Task: estimate the PET-MAD corrected by r2SCAN, by classical dynamics result for TlCu5Se3 (P4/mmm, tetragonal) (element: Cu, temperature: 600, vacancies: 0).
Answer: log Dtr (or upper bound) for Cu in the ideal lattice at T = 600 K -5.28 log₁₀ of cm²/s and Cu diffusion activation energy Ea (pristine crystal, MD with a DFT-corrected MLIP) 0.19 eV